Fe2ZnP2 (P-4m2, tetragonal) | r2SCAN+rVV10 | conventional cell volume: 79.35 Å³ | number of formula units Z: 1 | volume per atom: 15.87 Å³
InS (R3m, rhombohedral) | HSE06+D3 | volume of the conventional unit cell (hexagonal axes, Z = 6): 304.4 Å³
KNa3H4 (R-3m, rhombohedral) | r2SCAN+rVV10 | cell volume (hexagonal axes): 372.7 Å³ | number of atoms in the cell: 24
fcc Cu | GGA-PBEsol | conventional cell volume (4 atoms): 45.44 Å³